Computed values

the (100) tetragonal TaRu surface (a half-occupied layer of Ru termination above Ta) was studied in DFT (r2SCAN), where its γ_surf equals 2.72 J m⁻². Within HSEsol, the (110) Co5Ga4Al surface (space group No. 123) (film thickness 6.0 Å) (remark: doubtful: it includes the strain energy of another functional's geometry) is found to have a γ_surf of 2.20 J m⁻². Within DFT (r2SCAN), the (0001) surface of Hf19C11P5S4 (space group P3m1) is found to have a γ_surf of 0.04 J m⁻². the (10-10) β-NaCaAlF6 surface (F termination above F, F and Ca) was studied in DFT (r2SCAN), where its γ_surf equals 0.80 J m⁻². Within DFT (r2SCAN), the (20-1) surface of Mg5Zn2 (space group C2/c) (ending in MgZn over Mg) is found to have a γ_surf of 0.77 J m⁻². the (105) Ag2HgSnTe4 surface (space group No. 82) was studied in r2SCAN+rVV10 (remark: perhaps lowered by a distortion), where its γ_surf equals 0.40 J m⁻². Within r2SCAN+rVV10, the (201) aragonite-type BaCO3 surface is found to have a γ_surf of 0.60 J m⁻². the (100) Ga4As2O9 surface (space group No. 10) was studied in DFT (r2SCAN), where its γ_surf equals 0.91 J m⁻². Within DFT (r2SCAN), the (001) surface of Mn5FeGe2 (space group P-4m2) is found to have a γ_surf of 1.70 J m⁻². the (100) Sn5TeS4 surface (space group No. 62) was studied in DFT (r2SCAN), where its γ_surf equals 0.11 J m⁻². The (110) surface of MgTaIr2 (space group P4/mmm) (8.5 Å film) was studied in optB86b-vdW (remark: doubtful: it includes the strain energy of another functional's geometry), where its γ_surf equals 2.44 J m⁻². Within r2SCAN+rVV10, the (001) surface of KP (space group P212121) is found to have a γ_surf of 0.33 J m⁻².